Calculated properties

Tl2PuTa3O12 [R-3m] / r2SCAN / Ta–O nearest-neighbor distance: 1.96 angstrom / Pu–O nearest-neighbor distance: 1.99 angstrom / Tl–O nearest-neighbor distance: 3.01 angstrom
Fe13Ni3 [Amm2] / r2SCAN / Fe–Ni nearest-neighbor distance: 2.44 angstrom
LuZn3P3 [P63/mmc] / r2SCAN / Zn–P nearest-neighbor distance: 2.28 angstrom / Lu–P nearest-neighbor distance: 2.79 angstrom
NdSBr [P21/c] / r2SCAN+rVV10 / Nd–S nearest-neighbor distance: 2.80 angstrom / Nd–Br nearest-neighbor distance: 3.00 angstrom
ZrTiPt2Sn2 [Pm] / r2SCAN / Pt–Sn nearest-neighbor distance: 2.66 angstrom / Ti–Pt nearest-neighbor distance: 2.67 angstrom / Zr–Pt nearest-neighbor distance: 2.72 angstrom
Li2MnSiO4(CO3) [P21/m] / r2SCAN+U / C–O nearest-neighbor distance: 1.24 angstrom / Si–O nearest-neighbor distance: 1.61 angstrom / Mn–O nearest-neighbor distance: 1.85 angstrom / Li–O nearest-neighbor distance: 1.97 angstrom
VSe2 [Fmm2] / r2SCAN+rVV10 / V–Se nearest-neighbor distance: 2.49 angstrom
BaAgIn2 [Cmcm] / r2SCAN / Ag–In nearest-neighbor distance: 2.83 angstrom / Ba–Ag nearest-neighbor distance: 3.50 angstrom
C3H5LiO2 [P21/c] / r2SCAN+rVV10 / H–C nearest-neighbor distance: 1.09 angstrom / C–O nearest-neighbor distance: 1.26 angstrom / Li–O nearest-neighbor distance: 1.90 angstrom
Ti4V2Ga3C3 [C2/c] / r2SCAN / V–C nearest-neighbor distance: 2.02 angstrom / Ti–C nearest-neighbor distance: 2.10 angstrom / V–Ga nearest-neighbor distance: 2.74 angstrom
V5Al4 [I4/mmm] / r2SCAN / closest V–V contact distance: 2.57 angstrom / V–Al nearest-neighbor distance: 2.61 angstrom
Sc3Ti [Imm2] / r2SCAN / closest Sc–Sc contact distance: 3.09 angstrom / Sc–Ti nearest-neighbor distance: 3.09 angstrom
SnGe2Br6 [P-3m1] / r2SCAN+rVV10 / Ge–Br nearest-neighbor distance: 2.83 angstrom / Sn–Br nearest-neighbor distance: 2.97 angstrom
CaLaPd5Sn2 [P4/mmm] / r2SCAN / Pd–Sn nearest-neighbor distance: 2.61 angstrom / La–Pd nearest-neighbor distance: 2.97 angstrom / closest Pd–Pd contact distance: 2.97 angstrom / Ca–Sn nearest-neighbor distance: 3.46 angstrom
titanium(II) sulfide (TiS) [I41md] / r2SCAN / Ti–S nearest-neighbor distance: 2.48 angstrom
Ca2RhAu [P4/mmm] / r2SCAN / Ca–Rh nearest-neighbor distance: 2.96 angstrom / Ca–Au nearest-neighbor distance: 3.12 angstrom
AlCl3 [R-3] / r2SCAN+rVV10 / Al–Cl nearest-neighbor distance: 2.32 angstrom
Ba3H5Cl [Cmcm] / r2SCAN / Ba–H nearest-neighbor distance: 2.58 angstrom / closest H–H contact distance: 2.82 angstrom / Ba–Cl nearest-neighbor distance: 3.29 angstrom
BaInSb [Cm] / r2SCAN+rVV10 / In–Sb nearest-neighbor distance: 2.96 angstrom / Ba–In nearest-neighbor distance: 3.45 angstrom / Ba–Sb nearest-neighbor distance: 3.50 angstrom
BaVSi2O7 [I4/m] / r2SCAN+U / V–O nearest-neighbor distance: 1.60 angstrom / Si–O nearest-neighbor distance: 1.61 angstrom / Ba–O nearest-neighbor distance: 2.77 angstrom
VNi4P2 [P42/mnm] / r2SCAN / Ni–P nearest-neighbor distance: 2.16 angstrom / V–P nearest-neighbor distance: 2.63 angstrom
YMg2Ga9 [P4/mmm] / r2SCAN / closest Ga–Ga contact distance: 2.87 angstrom / Mg–Ga nearest-neighbor distance: 2.89 angstrom / Y–Ga nearest-neighbor distance: 2.95 angstrom
LiScS2 [R-3m] / r2SCAN / Sc–S nearest-neighbor distance: 2.58 angstrom / Li–S nearest-neighbor distance: 2.65 angstrom
KTlCu2Cl6 [R-3] / r2SCAN+rVV10 / Cu–Cl nearest-neighbor distance: 2.20 angstrom / Tl–Cl nearest-neighbor distance: 2.67 angstrom / K–Cl nearest-neighbor distance: 3.05 angstrom
ZrPS [Immm] / r2SCAN / closest P–P contact distance: 2.23 angstrom / Zr–S nearest-neighbor distance: 2.61 angstrom
C13H15Cl2NO2 [P-1] / r2SCAN+rVV10 / H–O nearest-neighbor distance: 0.96 angstrom / H–N nearest-neighbor distance: 1.04 angstrom / C–H nearest-neighbor distance: 1.08 angstrom / closest C–C contact distance: 1.35 angstrom / C–Cl nearest-neighbor distance: 1.73 angstrom / H–Cl nearest-neighbor distance: 2.10 angstrom
Pt6Zn5Ge [Immm] / r2SCAN / Pt–Ge nearest-neighbor distance: 2.58 angstrom / Pt–Zn nearest-neighbor distance: 2.59 angstrom
SrScPt2Zn [I-4m2] / r2SCAN / Pt–Zn nearest-neighbor distance: 2.67 angstrom / Sc–Pt nearest-neighbor distance: 2.67 angstrom / Sr–Pt nearest-neighbor distance: 3.27 angstrom
La15In4Al [P4/mmm] / r2SCAN / La–Al nearest-neighbor distance: 3.52 angstrom / closest La–La contact distance: 3.52 angstrom / La–In nearest-neighbor distance: 3.58 angstrom
Ti3Co2Ga [P4/mmm] / r2SCAN / Ti–Co nearest-neighbor distance: 2.59 angstrom / Ti–Ga nearest-neighbor distance: 2.72 angstrom
Cs2TeAt6 [Fm-3m] / r2SCAN+rVV10 / Te–At nearest-neighbor distance: 3.05 angstrom / Cs–At nearest-neighbor distance: 4.23 angstrom
SrRh2Si [P63/mmc] / r2SCAN / Rh–Si nearest-neighbor distance: 2.34 angstrom / Sr–Rh nearest-neighbor distance: 3.13 angstrom / closest Sr–Sr contact distance: 3.16 angstrom